formula  symmetry  theory  result
Pd9InSb2  P-3m1, no. 164  r²SCAN+rVV10  cell volume (Z = 1) 190.7 Å³
In4Se3S  Cm  PBE+D3(BJ)  cell volume 904.8 Å³; number of formula units Z 4
Cd4S2TeSe  I-4, no. 82  DFT-r2SCAN  cell volume 456.3 Å³; number of atoms in the cell 16; volume per atom 28.52 Å³
Cs4RbF5  C2/m  DFT-PBEsol  cell volume (20 atoms) 490.4 Å³